Simulation summary

CoSrGeO4 (Pnma, no. 62) by DFT-r2SCAN → net moment per formula unit 0.00 μB
CdPb2F6 (P-3m1, no. 164) by DFT-r2SCAN → total spin moment 0.00 μB/formula unit
AgCoCl4 (P2/c) by r2SCAN+U+rVV10 → magnetic moment per formula unit 0.00 μB
CoCe2Ge6 (Amm2, no. 38) by DFT-r2SCAN (remark: the magnetic order is undecided) → total spin moment per formula unit 0.20 μB
CoAsO4 (I41md, no. 109) by r2SCANh → magnetic moment 0.00 μB/formula unit
MoLiP2O8 (P21/c, no. 14) by DFT-r2SCAN (remark: another spin order may be lower) → magnetic moment 1.00 μB per formula unit
MnMo3 (Cmmm, no. 65) by r2SCAN+rVV10 (remark: other calculations of this phase find no net moment) → total magnetic moment 2.50 μB/formula unit
CuCoMg2O6 (R3, no. 146) by optPBE-vdW (remark: another spin order may be lower) → magnetic moment per formula unit 1.53 μB
Zr4ON3 (Pm-3m, no. 221) by DFT-r2SCAN → total magnetic moment per formula unit 0.00 μB
GaGe2Bi (I-42d) by r2SCAN+rVV10 → total spin moment 0.00 μB per formula unit
LaAsS (Pnma) by r2SCAN+rVV10 → total spin moment per formula unit 0.00 μB
ZrFe6Si3Ge3 (P3m1) by DFT-PBEsol (remark: not the ground state) → net magnetic moment 7.57 μB/formula unit
EuGe3 (P63/mmc) by PBEsol+SOC (remark: other calculations of this phase find no net moment) → total magnetic moment 6.66 μB per formula unit
Au4AgRb (Cmmm, no. 65) by DFT-r2SCAN → net magnetic moment 0.00 μB/formula unit
NaFeO4Se (P212121, no. 19) by r2SCAN+U+rVV10 → total magnetic moment per formula unit 0.00 μB
Gd3Zr2AlSn3 (P63/mcm) by PBE+U (remark: another spin order may be lower) → magnetic moment 23.45 μB per formula unit
Ru2NbTi (R-3m, no. 166) by DFT-PBEsol → total spin moment 0.00 μB/formula unit
CoFe3 (Pm-3m, no. 221) by revPBE (remark: another spin order may be lower) → magnetic moment 9.38 μB/formula unit
Cs2(O2)(OH) (Fmmm) by DFT-r2SCAN → total spin moment 0.00 μB/formula unit
Ba2Bi2O5 (P21/c) by DFT-r2SCAN → total spin moment 0.00 μB per formula unit
VHI (P63/mmc) by AM05 (remark: another spin order may be lower) → total magnetic moment 3.0 μB per formula unit
MoLi2NaO4 (P-421m, no. 113) by DFT-r2SCAN (remark: another spin order may be lower) → magnetic moment 0.85 μB per formula unit
Gd2CuMnO6 (P21/c) by DFT-PBE → net magnetisation per formula unit 12.0 μB
La2FePdGe4 (Amm2) by DFT-r2SCAN → total spin moment 0.00 μB/formula unit